First-principles data

## ordered AgBr0.5Cl0.5 in No. 115
r2SCAN results
volume of the conventional unit cell (4 atoms): 114.3 Å³

## Ni2SbBr in No. 115
PBEsol results
volume of the conventional unit cell (4 atoms): 79.29 Å³
volume per atom: 19.82 Å³